orthorhombic MnNaSb [#63] / r²SCAN+rVV10 / density-of-states mass of the electrons: 1.85 mₑ / electron mass in the lightest direction: 0.74 mₑ / electron mass in the heaviest direction: 1.81 mₑ / electrons' distance to the next band at their edge: 0.17 eV / density-of-states mass of the holes: 1.46 mₑ / hole mass in the lightest direction: 0.20 mₑ